Computed values

According to DFT (r2SCAN), Zr4W2Ga3C3 (C2/c) has a ρλ product along the least favorable axis of 51.6 ×10⁻¹⁶ Ω m².
At the DFT (r2SCAN) level, Eu2MgReO6 (No. 14) shows a ρλ product along the least favorable axis of 99.5 ×10⁻¹⁶ Ω m² and a degree of transport spin polarisation of 100 %.
According to r2SCAN+rVV10, CsEuS2 (R-3m) has a ρλ product along the least favorable axis of 322 ×10⁻¹⁶ Ω m² and a degree of transport spin polarisation of 100 %.
At the DFT (r2SCAN) level, NaIr4S8 (No. 8) shows a ρλ product along the least favorable axis of 283 ×10⁻¹⁶ Ω m².
According to DFT (r2SCAN), Sc8Ge3Te4S (No. 166) has a ρλ product along the least favorable axis of 35.0 ×10⁻¹⁶ Ω m².
At the DFT (r2SCAN) level, Mg4NiPtIn2 (No. 187) shows a ρλ product along the least favorable axis of 22.3 ×10⁻¹⁶ Ω m².
According to DFT (r2SCAN), Ag2Zn8Al3 (No. 10) has a ρλ product along the least favorable axis of 19.6 ×10⁻¹⁶ Ω m².
According to DFT (r2SCAN), ZrPt4 (Imma) has a ρλ product along the least favorable axis of 22.7 ×10⁻¹⁶ Ω m².
At the DFT (r2SCAN) level, Ir3Ge2 (No. 63) shows a ρλ product along the least favorable axis of 50.7 ×10⁻¹⁶ Ω m².
At the DFT (r2SCAN) level, Ca2TiPt4Ge3 (No. 115) shows a ρλ product along the least favorable axis of 24.2 ×10⁻¹⁶ Ω m².
At the DFT (r2SCAN) level, Pd2AgAu3 (P4/mmm) shows a ρλ product along the least favorable axis of 15.0 ×10⁻¹⁶ Ω m².
At the DFT (r2SCAN) level, BaFeCoAs2 (No. 119) shows a ρλ product along the least favorable axis of 55.7 ×10⁻¹⁶ Ω m².
At the r2SCAN+rVV10 level, SrCa2AgN (No. 123) shows a ρλ product along the least favorable axis of 21.5 ×10⁻¹⁶ Ω m².
According to DFT (r2SCAN), TiFeP (No. 62) has a ρλ product along the least favorable axis of 28.7 ×10⁻¹⁶ Ω m².
According to r2SCAN+rVV10, Bi2Sb3 (Cm) has a ρλ product along the least favorable axis of 488 ×10⁻¹⁶ Ω m².
At the r2SCAN+rVV10 level, PtAu2Sb6 (P-31m) shows a ρλ product along the least favorable axis of 21.6 ×10⁻¹⁶ Ω m².
According to DFT (r2SCAN), NbCoRh (No. 63) has a ρλ product along the least favorable axis of 19.4 ×10⁻¹⁶ Ω m².
According to DFT (r2SCAN), NiCu (No. 65) has a ρλ product along the least favorable axis of 9.90 ×10⁻¹⁶ Ω m².
At the DFT (r2SCAN) level, PdAu14Ga (No. 38) shows a ρλ product along the least favorable axis of 16.3 ×10⁻¹⁶ Ω m².
At the DFT (r2SCAN) level, La2IrCuGe4 (Amm2) shows a ρλ product along the least favorable axis of 56.1 ×10⁻¹⁶ Ω m².
According to DFT (r2SCAN), In4Sn3 (No. 11) has a ρλ product along the least favorable axis of 13.6 ×10⁻¹⁶ Ω m².
According to DFT (r2SCAN), V5Rh4Pd (No. 123) has a ρλ product along the least favorable axis of 12.0 ×10⁻¹⁶ Ω m².
At the DFT (r2SCAN) level, ZrPdZn2 (No. 63) shows a ρλ product along the least favorable axis of 14.0 ×10⁻¹⁶ Ω m².
According to DFT (r2SCAN), NiRh14Al (No. 123) has a ρλ product along the least favorable axis of 10.2 ×10⁻¹⁶ Ω m² and a degree of transport spin polarisation of -16 %.
According to DFT (r2SCAN), LaAu2Ge (No. 194) has a ρλ product along the least favorable axis of 30.2 ×10⁻¹⁶ Ω m².
At the DFT (r2SCAN) level, Zr2Rh3Cu4 (No. 12) shows a ρλ product along the least favorable axis of 17.1 ×10⁻¹⁶ Ω m².
At the DFT (r2SCAN) level, YFeCo2 (No. 166) shows a ρλ product along the least favorable axis of 19.9 ×10⁻¹⁶ Ω m² and a degree of transport spin polarisation of 22 %.
At the DFT (r2SCAN) level, Fe2Ni9Zn (No. 123) shows a ρλ product along the least favorable axis of 11.3 ×10⁻¹⁶ Ω m² and a degree of transport spin polarisation of 72 %.
At the DFT (r2SCAN) level, Ca2Cu3 (No. 64) shows a ρλ product along the least favorable axis of 24.1 ×10⁻¹⁶ Ω m².
According to DFT (r2SCAN), NiPd4 (No. 139) has a ρλ product along the least favorable axis of 11.3 ×10⁻¹⁶ Ω m² and a degree of transport spin polarisation of 15 %.
According to DFT (r2SCAN), Rh3S8 (No. 148) has a ρλ product along the least favorable axis of 69.6 ×10⁻¹⁶ Ω m².
According to DFT (r2SCAN), Au6SnSb2 (No. 43) has a ρλ product along the least favorable axis of 28.7 ×10⁻¹⁶ Ω m².